DFT results

crystal	space group	system	theory	remark	result
Cr2MnFe	F-43m	-	r2SCAN	-	NN Cr–Cr separation 2.54 Å; shortest Cr–Fe distance 2.54 Å; shortest Cr–Mn distance 2.54 Å
tetragonal KAgAl2S4	I-42m, no. 121	-	HSE06	-	c44 0.79 GPa; maximum zone-centre phonon frequency ω_max of the modelled cell 474.9 cm⁻¹; isotropic Poisson ratio (VRH) 0.427
tetragonal KNa2IrO4	I-4, no. 82	-	r2SCAN	-	hole effective mass in the ab plane 21 m₀; effective mass of holes in the c direction 7.6 m₀
PtCuZn3	C2/c	-	r2SCAN	-	Pt 5d electron count per atom (filled states) 9.4; DOS-weighted average of E − E_F over occupied Pt 5d states -3.67 eV; Cu 3d electron count per atom (filled states) 9.8; DOS-weighted average of E − E_F over occupied Cu 3d states -3.24 eV; Zn 3d electron count per atom (filled states) 10; DOS-weighted average of E − E_F over occupied Zn 3d states -7.76 eV
2H-niobium(IV) sulfide	P6_3/mmc, no. 194	-1.2% biaxial strain in the (0001) plane	GFN1-xTB (tight binding)	doubtful: it relaxed to a cell whose proportions differ from the given one's by over 8%	volume per atom 15.3 Å³ per atom
rhombohedral scandium(III) bromide (ScBr3)	R-3, no. 148	n-type carriers	r2SCAN+SOC	-	thermoelectric power (TEP) at 900 K with doping of 1e+18 per cubic centimetre -841 μV K⁻¹; thermoelectric power (TEP) at 900 K with doping of 1e+19 per cubic centimetre -643 μV K⁻¹; thermoelectric power (TEP) at 900 K with doping of 1e+20 per cubic centimetre -444 μV K⁻¹; thermoelectric power (TEP) at 900 K with doping of 1e+21 per cubic centimetre -244 μV K⁻¹
cubic CoPd6Te	Fm-3m, no. 225	double counting: fixed, bands: pbesol, kelvin: 600	PBEsol+DMFT at 600 K with a fixed double counting, paramagnetic	-	band gap of the paramagnetic state from DMFT 0.0 eV; largest PM-state long-lived site magnetic moment along one axis calculated with DMFT 2.00 Bohr magnetons; highest DMFT-calculated instantaneous local moment along the quantization axis 2.04 Bohr magnetons
orthorhombic HgPbP14	Pnma, no. 62	-	r2SCAN	-	mean atoms-in-molecules (AIM) basin volume for Hg 26.1 Å^3; mean atoms-in-molecules (AIM) basin volume for Pb 29.3 Å^3; mean atoms-in-molecules (AIM) basin volume for P 21.8 Å^3